Simulation summary

We ran SevenNet-l3i5 (machine-learned potential) on orthorhombic Sr2Si [#62] and found that its volume of the unit cell (12 atoms) is 405.9 Å³ and its volume per atom is 33.82 Å³. We ran r2SCAN on C15 LuFe2 [Fd-3m] and found that its volume of the unit cell (24 atoms) is 375.4 Å³ and its volume per atom is 15.64 Å³. We ran HSEsol on orthorhombic Sb2Se3 [#62] and found that its volume of the unit cell (Z = 4) is 542.8 Å³ and its volume per atom is 27.14 Å³. We ran PBEsol on AlB4N3P2 [R3m] and found that its volume of the unit cell (hexagonal axes, 30 atoms) is 272.5 Å³ and its volume per atom is 9.084 Å³. When costibite CoSbS [#31] is calculated with r2SCAN, the volume of the unit cell (6 atoms) is 102.1 Å³. We ran r²SCAN+rVV10 on orthorhombic TlNaSe [#62] and found that its volume of the unit cell is 334.1 Å³ and its number of formula units Z is 4. When TiNiAgAl [F-43m] is calculated with LDA, the volume of the unit cell (Z = 4) is 218.8 Å³. We ran PBEsol on cubic CdHgSb [#216] and found that its volume of the unit cell (Z = 4) is 318.5 Å³ and its volume per atom is 26.54 Å³. When rhombohedral LaH2Br [#166] is calculated with PET-OMAD-S+D3(BJ) (machine-learned potential), the volume of the unit cell (hexagonal axes, 24 atoms) is 410.9 Å³. We ran PET-OMat-S+D3(BJ) (machine-learned potential) on SiGe5N8 [I-4] and found that its volume of the unit cell is 311.0 Å³, its number of formula units Z is 2 and its volume per atom is 11.11 Å³. When trigonal Zn2MgO3 [#156] is calculated with r2SCAN, the volume of the unit cell is 70.83 Å³ and the number of formula units Z is 1. When CuMn2F6 [C2/m] is calculated with r²SCAN+U, the volume of the unit cell (18 atoms) is 219.6 Å³. We ran SevenNet-l3i5 (machine-learned potential) on Ti4CoCu3 [I4mm] and found that its volume of the unit cell (16 atoms) is 225.7 Å³ and its volume per atom is 14.11 Å³. When orthorhombic ZrPbCl6 [#51] is calculated with rVV10, the volume of the unit cell (Z = 2) is 445.4 Å³. When hexagonal Mo3NbS2Se6 [#187] is calculated with r²SCAN+D3(BJ), the volume of the unit cell (12 atoms) is 242.1 Å³. We ran r2SCAN on orthorhombic Fe2Cu4K2S5 [#65] and found that its volume of the unit cell (52 atoms) is 941.7 Å³.